The V_Ge defect in tetragonal CdBeGe2P4 [I-4, No. 82] (2b lattice site, (x, y, z) = (0, 0, 0.5), growth limit where this defect forms most easily) was studied in r2SCAN with HSE06 band edges (remark: further charges may be stable), where its formation energy with Fermi level at valence band top (charge +2) equals 1.38 eV, its formation energy with Fermi level at valence band top (charge 0) equals 1.50 eV, its formation energy with Fermi level at valence band top (charge -2) equals 4.92 eV, its formation energy with Fermi level at valence band top (charge -3) equals 6.95 eV and its formation energy with Fermi level at valence band top (charge -4) equals 8.67 eV.
Within r2SCAN with HSE06 band edges, the Mg_Be defect in tetragonal Sn2BeMgP4 [I-4, No. 82] (at the chemical potential limit most favorable to the defect) is found to have a formation energy with Fermi level at valence band top (charge 0) of 0.05 eV and a formation energy with Fermi level at valence band top (charge -2) of 4.36 eV.